Calculated properties

compound, space group, functional, result
uvarovite (Ca3Cr2Si3O12), -, r2SCAN+D3, cell volume (Z = 8) 1712 Å³
Ga2SiSe, Cm, MACE-MPA-0 (machine-learned potential), cell volume (8 atoms) 188.5 Å³